First-principles data

Within r²SCAN, the Fe interstitial in akimotoite (MgSiO3) is found to have a Fe binding energy (one added atom) of -7.80 eV, a partial atomic volume of a single added Fe atom of 15.3 Å³ and a Fe-induced change in net cell magnetic moment (one atom added) of 2 Bohr magnetons.